Li₂AcSi₂ (No. 139)
functional: DFT (r2SCAN)
volume of the unit cell: 213.5 Å³
number of formula units Z: 2
volume per atom: 21.35 Å³

ScCuAg₂ (No. 99)
functional: DFT-LDA
conventional cell volume (Z = 1): 63.94 Å³

AlB2-type tantalum diboride
functional: DFT (r2SCAN)
unit cell volume: 27.34 Å³
number of atoms in the cell: 3

BaAl₂As₂ (No. 14)
functional: DFT (r2SCAN)
unit cell volume (Z = 4): 526.8 Å³

3R-copper(I) gallium oxide
functional: RPBE
unit cell volume (hexagonal axes, Z = 3): 140.8 Å³
volume per atom: 11.73 Å³

Ca2SnO4 (Pbam)
functional: vdW-DF-cx
cell volume: 184.5 Å³
number of formula units Z: 2

GaAl₃N₂Sb₂ (No. 156)
functional: optB88-vdW
conventional cell volume: 150.4 Å³
number of formula units Z: 1

aluminium monotelluride (AlTe) (No. 216)
functional: r2SCAN+D3(BJ)
volume of the unit cell: 269.6 Å³
number of formula units Z: 4

indium mononitride (InN) (No. 216)
functional: DFT (PBEsol)
cell volume V: 124.0 Å³
number of atoms in the cell: 8
volume per atom: 15.50 Å³

Fe₄Zn (No. 87)
functional: DFT (r2SCAN)
cell volume (Z = 2): 121.4 Å³

FeOsSi₂ (No. 123)
functional: DFT (r2SCAN)
unit-cell volume (Z = 1): 46.20 Å³

Si2N2O (Cc)
functional: DFT (r2SCAN)
unit cell volume (20 atoms): 224.5 Å³

YMg2O2(PO4) (C2/c)
functional: r2SCAN+rVV10
volume of the conventional unit cell (40 atoms): 479.2 Å³
volume per atom: 11.98 Å³

CoPt₂Si₆ (No. 164)
functional: PET-OMat-S (machine-learned potential)
cell volume V (9 atoms): 135.8 Å³

Zr₁₀Ta₇C₁₆O₂ (No. 164)
functional: DFT (r2SCAN)
volume of the conventional unit cell: 425.6 Å³
number of formula units Z: 1
volume per atom: 12.16 Å³

PuRuSi (Pnma)
functional: DFT (r2SCAN)
unit cell volume (12 atoms): 213.2 Å³

Mg2Cd5S7 (R3m)
functional: DFT (r2SCAN)
unit cell volume (hexagonal axes): 1033 Å³
number of formula units Z: 3
volume per atom: 24.60 Å³

K₂RbAsF₆ (No. 225)
functional: LAK
volume of the conventional unit cell: 791.9 Å³
number of formula units Z: 4

thorium monoarsenide (ThAs) (No. 225)
functional: r2SCAN+rVV10
unit cell volume: 215.2 Å³
number of atoms in the cell: 8

HfPdNiAl (No. 164)
functional: optPBE-vdW
conventional cell volume (Z = 2): 127.5 Å³
volume per atom: 15.94 Å³

HfSnGe₂O₈ (No. 82)
functional: DFT (PBEsol)
volume of the conventional unit cell (24 atoms): 248.9 Å³

Sr₂CaZr₃N₆ (No. 12)
functional: vdW-DF2
unit cell volume (Z = 2): 361.0 Å³

Cs₂CaCl₄ (No. 139)
functional: HSEsol
unit cell volume: 484.8 Å³
number of formula units Z: 2
volume per atom: 34.63 Å³

LiIn₂PSe₂ (No. 9)
functional: hybrid DFT (HSE06)
unit cell volume (24 atoms): 629.5 Å³

Ac₅RuS₄ (No. 12)
functional: DFT (r2SCAN)
conventional cell volume: 585.4 Å³
number of atoms in the cell: 20
volume per atom: 29.27 Å³

Ba5Al (C2/m)
functional: DFT (r2SCAN)
unit cell volume (Z = 2): 670.4 Å³

1T-PtS2 (P-3m1)
functional: HSEsol
unit cell volume (3 atoms): 59.25 Å³
volume per atom: 19.75 Å³

PrRu₄P₁₂ (No. 204)
functional: OFR2
cell volume V: 524.3 Å³
number of formula units Z: 2

ordered Si₀.₅Ge₀.₅ (No. 187)
functional: DFT (PBEsol)
cell volume V: 84.95 Å³
number of atoms in the cell: 4

V₆Pd₂Au₇N₃ (No. 164)
functional: DFT (r2SCAN)
unit-cell volume (Z = 1): 246.4 Å³

La₅Ge₃ (No. 193)
functional: DFT (PBE)
conventional cell volume (16 atoms): 490.1 Å³
volume per atom: 30.63 Å³

HfAu₃ (No. 59)
functional: DFT (r2SCAN)
volume of the conventional unit cell (8 atoms): 143.2 Å³